Task: estimate the r²SCAN result for Cr₂Te₃O₉ (space group P3̄c1).
Answer: conventional cell volume 893.8 Å³ and number of formula units Z 4

Q: What does r²SCAN0 give for PtBa₄O₆ (space group R3̄c)?
A: The conventional cell volume (hexagonal axes) is 1137 Å³ and the number of formula units Z is 6.

Task: estimate the r²SCAN+rVV10 result for Nb₂Mg₃O₈ (space group R3̄m).
Answer: conventional cell volume (hexagonal axes) 461.7 Å³ and number of atoms in the cell 39

Q: What does r²SCAN give for AgMgP (space group P4/nmm)?
A: The conventional cell volume (6 atoms) is 105.7 Å³ and the volume per atom is 17.61 Å³.

Task: estimate the r²SCAN result for Ni4GeS4Se (space group R3m).
Answer: conventional cell volume (hexagonal axes) 431.2 Å³, number of formula units Z 3 and volume per atom 14.37 Å³

Q: What does PET-MAD-S 1.6+D3(BJ) (machine-learned potential) give for InCdAsS (space group R3m)?
A: The conventional cell volume (hexagonal axes, 12 atoms) is 319.1 Å³ and the volume per atom is 26.59 Å³.

Q: What does r²SCAN give for ZrNa₈P₄ (space group Fd3̄m)?
A: The conventional cell volume is 2518 Å³ and the number of formula units Z is 8.

Q: What does r²SCAN give for ordered Na₀.₁₂₅Li₁.₈₇₅O (space group R3m)?
A: The conventional cell volume (hexagonal axes, 72 atoms) is 607.7 Å³.

Q: What does HSE06 give for LaOSe (space group I4/mmm)?
A: The conventional cell volume (Z = 4) is 267.0 Å³.

Task: estimate the SevenNet-l3i5 (machine-learned potential) result for Ta2Nb2Pt (space group Cm).
Answer: conventional cell volume (Z = 2) 180.6 Å³

Task: estimate the vdW-DF3-opt2 result for Bi2LaAlO6 (space group R3).
Answer: conventional cell volume (hexagonal axes, Z = 3) 431.4 Å³

Task: estimate the r²SCAN+rVV10 result for CaLuO₄B (space group Pnma).
Answer: conventional cell volume (Z = 4) 341.3 Å³

Q: What does PBE give for ZnBa₂F₆ (space group I4/mmm)?
A: The conventional cell volume is 284.9 Å³ and the number of atoms in the cell is 18.

Q: What does vdW-DF3-opt1 give for WHfS4 (space group Cmm2)?
A: The conventional cell volume is 234.6 Å³ and the number of formula units Z is 2.

Q: What does r²SCAN give for Hg₂AgSbBr₂ (space group I4̄2d)?
A: The conventional cell volume is 818.9 Å³, the number of formula units Z is 4 and the volume per atom is 34.12 Å³.

Task: estimate the vdW-DF3-opt1 result for Ga₂Mg₄BaSi (space group P4/mmm).
Answer: conventional cell volume 187.6 Å³ and number of atoms in the cell 8

Q: What does r²SCAN give for TiSbPoO₆ (space group P312)?
A: The conventional cell volume is 115.0 Å³, the number of atoms in the cell is 9 and the volume per atom is 12.78 Å³.

Q: What does LDA give for Al2B2As3P (space group P-6m2)?
A: The conventional cell volume (8 atoms) is 134.8 Å³.

Task: estimate the r²SCAN result for Ca2GaSbO6 (space group I4/m).
Answer: conventional cell volume 229.6 Å³ and number of formula units Z 2

Task: estimate the PBE result for tiemannite (HgSe) (remark: doubtful).
Answer: conventional cell volume 245.9 Å³ and number of formula units Z 4

Task: estimate the r²SCAN result for ThCr₄Y₈La₃N₂₀ (space group P422).
Answer: conventional cell volume (Z = 1) 472.7 Å³

Q: What does RPBE give for BaPdI₄O₁₂ (space group P1) (remark: it relaxed far from the starting structure)?
A: The conventional cell volume (Z = 1) is 374.4 Å³.

Q: What does PBEsol give for In₂Ti₆N (space group P3̄m1)?
A: The conventional cell volume (Z = 1) is 142.3 Å³.

Task: estimate the PET-OMat-S (machine-learned potential) result for L12 InAg₃.
Answer: conventional cell volume 76.00 Å³, number of formula units Z 1 and volume per atom 19.00 Å³